First-principles data

## Ag3ScZrTe5 [P-1]
r²SCAN+rVV10 results
total magnetic moment per formula unit: 0.00 μB